Simulation summary

Zr3Au in P4/mmm
functional: DFT-PBEsol
unit cell volume (Z = 1): 83.09 Å³

IrAg in Cmmm, No. 65
functional: CHGNet 0.3.0 (machine-learned potential)
unit cell volume (Z = 2): 65.00 Å³